Simulation summary

- Rb2VCl4 (space group I4/mmm): r2SCAN+rVV10 total magnetic moment per formula unit 0.00 μB
- CePt3Si (space group P4mm): r2SCAN (remark: the magnetic order is undecided) total magnetic moment per formula unit 0.00 μB
- Sc6AsS4 (space group Cmcm): r2SCAN total magnetic moment per formula unit 0.00 μB
- SrC2 (space group Pa-3): PBE total magnetic moment per formula unit 0.00 μB
- Cu2Ti3Nb(PO4)6 (space group R3): r2SCAN+U total magnetic moment per formula unit 1.00 μB
- BeCr2S4 (space group Fd-3m): r2SCAN total magnetic moment per formula unit 0.00 μB
- orthorhombic SrTcO3: r2SCAN total magnetic moment per formula unit 0.00 μB
- BaMoF6 (space group R-3): PBEsol total magnetic moment per formula unit 2.0 μB
- Ru6Si (space group Amm2): r2SCAN total magnetic moment per formula unit 0.00 μB
- ScPtP (space group P-6m2): r2SCAN total magnetic moment per formula unit 0.00 μB
- PbLa2Sb2Te2Se (space group P4/nmm): PBEsol total magnetic moment per formula unit 0.00 μB
- CoNi3Ga4 (space group I4/mmm): r2SCAN total magnetic moment per formula unit 0.00 μB